First-principles data

1. rhombohedral CoFe6 (space group R-3m): DFT-PBEsol unit cell volume (hexagonal axes) 206.9 Å³, number of atoms in the cell 21
2. B2 AuZn (space group Pm-3m): DFT-PBEsol unit cell volume (2 atoms) 30.49 Å³
3. Sr2LuFeO6 (space group Fm-3m): PBEsol+U unit cell volume (Z = 4) 502.4 Å³
4. MoTlBr6 (space group Fm-3m): DFT-PBEsol unit cell volume 1447 Å³, number of formula units Z 4
5. RbCuCl2 (space group C2/c): r²SCAN+rVV10 unit cell volume 409.8 Å³, number of formula units Z 4
6. cubic Ti6CoIr (space group Pm-3): DFT-PBE unit cell volume (Z = 1) 122.8 Å³
7. tetragonal K2InF5 (space group P4/mmm): optB88-vdW unit cell volume 157.3 Å³, number of atoms in the cell 8
8. orthorhombic MoCoSi (space group Pnma): DFT (r2SCAN) unit cell volume 149.4 Å³, number of formula units Z 4
9. Na2O (space group Fm-3m): DFT-PBEsol unit cell volume 169.3 Å³, number of formula units Z 4, volume per atom 14.11 Å³
10. tetragonal LuCu4Al8 (space group I4/mmm): DFT (r2SCAN) unit cell volume 383.2 Å³, number of formula units Z 2, volume per atom 14.74 Å³
11. cubic NaCa (space group Pm-3m): DFT (r2SCAN) unit cell volume (2 atoms) 79.16 Å³
12. rhombohedral TlBi2GaO6 (space group R3): DFT (r2SCAN) unit cell volume (hexagonal axes) 416.7 Å³, number of atoms in the cell 30, volume per atom 13.89 Å³
13. cubic Pd3In7 (space group Im-3m): DFT (r2SCAN) unit cell volume 861.5 Å³, number of atoms in the cell 40
14. tetragonal ordered Hf2Al0.75Ga0.25 (space group P422): DFT-PBE unit cell volume (12 atoms) 242.9 Å³
15. CuAl3 (space group Cmmm): DFT-PBEsol unit cell volume (8 atoms) 116.9 Å³
16. tetragonal TiMoAu (space group P4/nmm): SevenNet-0 (machine-learned potential) unit cell volume 98.82 Å³, number of formula units Z 2